Q: What does HSE06 give for ZnSe (space group No. 186)?
A: The phonon thermal conductivity along a at 300 K from the BTE with HSE06 force constants is 15.69 W/mK, the phononic thermal conductivity κ<sub>ph</sub> parallel to the crystallographic b axis at 300 K from the BTE at the HSE06 level is 15.69 W/mK, the component of the lattice thermal conductivity tensor along c at 300 K (DFT-HSE06, BTE) is 12.22 W/mK, the phonon mean free path at 50% cumulative lattice thermal conductivity at 300 K (BTE, HSE06) is 123.0 nm, the κ<sub>L</sub>,avg (300 K, isotopically pure, BTE, HSE06) is 15.32 W/mK and the HSE06-BTE ratio of four-phonon to total scattering for heat-conducting modes at T = 300 K is 13.8 %.
Experiment gives ZnSe (F-43m) a thermal conductivity of 0.19 W/(cm K), or 19 W/(m K) (298 K) and a thermal conductivity of 18 W/(m K) (polycrystal, CVD).

Task: estimate the HSE06 result for B20 RuGe.
Answer: phonon thermal conductivity along a at 300 K from the BTE with HSE06 force constants 11.70 W/mK, phononic thermal conductivity κ<sub>ph</sub> parallel to the crystallographic b axis at 300 K from the BTE at the HSE06 level 11.70 W/mK, component of the lattice thermal conductivity tensor along c at 300 K (DFT-HSE06, BTE) 11.70 W/mK, phonon mean free path at 50% cumulative lattice thermal conductivity at 300 K (BTE, HSE06) 40.7 nm, κ<sub>L</sub>,avg (300 K, isotopically pure, BTE, HSE06) 12.42 W/mK and HSE06-BTE ratio of four-phonon to total scattering for heat-conducting modes at T = 300 K 3.0 %